r2SCAN's bands and phonons, by Fröhlich's formula gives kesterite Ag2ZnSnS4 a Fröhlich coupling α of the more strongly coupled carrier, with r2SCAN's phonons of 0.7.